DFT results

Calculations on Ru$_2$Sc$_3$Al [P4/mmm] with PBEsol+SOC yield a theoretical band gap of 0.00 eV.
With r2SCAN+D3(BJ)-ATM, we obtain for ordered FrBr$_{0.4}$I$_{0.6}$(110) surface [C2/m] (10.1 Å film) a surface electron affinity of 1.40 eV.
Calculations on RaNpO3 [Imma] with r2SCAN yield an energy above hull of 0.0 meV/atom, a cohesive energy of 6.24 eV/atom, a density of 9.62 g/cm³ and a formation energy with spin-orbit coupling of -3.345 eV/atom.
Calculations on Ru2AlGe [Pmma] with r2SCAN yield an energy of formation of -0.51 eV/atom.
Calculations on amorphous Zn$_{0.73}$Al$_{0.27}$O$_{1.13}$ with r2SCAN+rVV10 (remark: a learned potential made the glass) yield a density of 4.70 g/cm³.
Calculations on Ni$_4$Pr$_3$Ge$_4$ [Immm] with r2SCAN yield a density of 7.61 g/cm³, an energy above competing phases of -2 meV/atom and a states at Fermi level of 0.71 per eV per atom.
Calculations on In$_3$Zr$_2$ [P4/m] with r2SCAN yield a mean interband ε2 from 800 to 2500 nm of 28.
Calculations on Ga$_2$Co$_2$Y [P4/nmm] with r2SCAN yield an electrons per atom (filled shells, Ga 4p) of 2.4 and a band centre from the Fermi level (filled shells, Ga 4p) of -2.92 eV.
Calculations on In$_2$AgY$_3$ [P4/mmm] with r2SCAN (remark: metallic, and in good metals electrons carry most of the heat) yield a bulk over shear modulus of 2.07, a longitudinal sound speed of 4.06 km/s, a transverse sound speed of 2.20 km/s, a mean sound speed of 2.46 km/s, a Debye temperature of 248 K and a minimum lattice thermal conductivity of 0.54 W/(m K).
With r2SCAN+U, we obtain for NiCa$_2$TeO$_6$ [P2$_1$/c] a mean spins with what they induce (Ni) of 2 μB.
Calculations on IrLaGe$_2$ [Cmcm] with r2SCAN yield a bulk modulus of 113 GPa.
Calculations on GaPdIrHf [I$\bar{4}$m2] with r2SCAN yield a field gradient's asymmetry (Hf) of 0.00 and a field gradient's asymmetry (Pd) of 0.00.
With r2SCAN, we obtain for PuTlO$_3$ [Fd$\bar{3}$m] a theoretical band gap of 0.11 eV.
Calculations on negative charge carriers (e⁻) in MgTe (magnesium telluride) [R3m] with HSE06 + spin-orbit coupling yield a highest power factor over relaxation time (with a coefficient of at least 100 microvolt per K, 300 K) of 1.7 ×10¹⁰ W/(m K² s).
With HSE06, we obtain for Ag on Cd's site next to Ga on Cd's site in zinc-blende CdTe [F-43m] a binding energy (positive if they attract) (Ag_Cd(-1) + Ga_Cd(+1) → Ag_Cd–Ga_Cd(0)) of 0.33 eV.
With r2SCAN, we obtain for KTa4C2N4 [P21/m] a theoretical band gap of 0.00 eV.
With r2SCAN+rVV10, we obtain for amorphous Zn$_{0.69}$Hf$_{0.26}$Si$_{0.05}$O$_{1.31}$ (remark: a learned potential made the glass; this method failed its lab check; its conductivities tend to be low) a Allen-Feldman thermal conductivity (600 K) of 0.829 W/(m K).
With PBEsol+DMFT, we obtain for GaCu$_2$Rh [P4/mmm] a largest lasting moment of a d shell in the paramagnet of 0.049 μB, a largest instantaneous moment of a d shell of 1.119 μB and a mass enhancement of the quasiparticles of 1.052.
With r2SCAN+rVV10, we obtain for CaC$_2$O$_4$·3H$_2$O [P$\bar{1}$] a highest phonon frequency of 3632 cm-1, a highest longitudinal phonon frequency at gamma of 3632 cm-1, a mean phonon frequency of 964 cm-1, a Debye temperature of the mean phonon frequency of 1850 K, a widest phonon gap of 1445 cm-1 and a zero point energy of 179.4 meV/atom.
Calculations on La2Sb4O8BrCl [I4/mmm] with PBEsol yield a bulk modulus of 76 GPa.
With r2SCAN+rVV10, we obtain for NiSiSe3 [C2/m] (at 600 K) a median speed (heat carriers along the best direction) of 2.5 km/s and a median lifetime (heat carriers along the best direction) of 5.5 ps.
With HSE06, we obtain for KV(SO4)2 [C2/m] a theoretical band gap of 3.22 eV.
With PBEsol, we obtain for rock salt indium nitride (-3% uniaxial strain along [110]) a lowest optical phonon at the zone centre (negative if imaginary) of 216.9 cm⁻¹.
Calculations on Be in place of Ga at the interface of Pt(001) on GaN(0001) (0.71×10¹⁴ per cm²) with r2SCAN (remark: an idealized interface; this method failed its lab check on Si and Ge) yield a shift of the electron barrier (doped less clean) of 0.03 eV.
With r2SCAN, we obtain for InZr$_2$N [P6$_3$/mmc] (+2% biaxial strain in the (11-20) plane) a lattice constant a of 3.331 Å, a lattice constant c of 15.20 Å, a density of 7.194 g/cm³, a mean distance to the nearest neighbour of 2.500 Å, a shortest distance from Zr to its first shell of neighbours of 2.275 Å and a longest distance from Zr to its first shell of neighbours of 2.314 Å. Experimentally, unstrained InZr2N (MAX phase, P63/mmc) has a = 3.27, c = 14.83 Å. Experimentally, unstrained InZr2N (P63/mmc) has a density of 7.53 g/cm³ (theoretical density from lattice parameters).
Calculations on the orthorhombic Cr$_3$C$_2$(001)/orthorhombic Ag$_2$O$_3$(010) interface with r2SCAN+rVV10 (remark: this method failed a lab check: work of separation) yield a work of separation of 7.83 J/m².
Calculations on GaCuCaBa [R3m] with r2SCAN+rVV10 yield a layer strain when freed of 0.5 %, a layer spacing in the crystal of 7.73 Å and a shortest contact between layers of 4.54 Å.
Calculations on Al(HPO4)(H2PO4)·H2O [P21/c] with r2SCAN+rVV10 yield an energy of formation of -2.01 eV/atom.
With r2SCAN, we obtain for Al$_4$ZnO$_7$ [C2/c] (at 300 K) a lattice thermal conductivity within one 100 nm grain (a) of 2.7 W/(m K), a lattice thermal conductivity within one 100 nm grain (b) of 2.3 W/(m K) and a lattice thermal conductivity within one 100 nm grain (c) of 4.0 W/(m K).
Calculations on negative charge carriers (e⁻) in ordered MgTe$_{0.25}$Se$_{0.5}$S$_{0.25}$ [P$\bar{4}$m2] with HSE06 + spin-orbit coupling yield a Seebeck coefficient at 600 K (doping 1e+18 per cm³) of -393 μV/K, a Seebeck coefficient at 600 K (doping 1e+19 per cm³) of -204 μV/K and a Seebeck coefficient at 600 K (doping 1e+20 per cm³) of -68 μV/K.
Calculations on IrPaS$_4$ [Cccm] with r2SCAN yield an energy of formation of -1.21 eV/atom.
With r2SCAN, we obtain for Au$_7$Ca [Fm$\bar{3}$m] a volume of 18.4 Å³/atom.